Cu2TaO3 [Cmcm]
functional: r²SCAN
formation energy: -1.76 eV/atom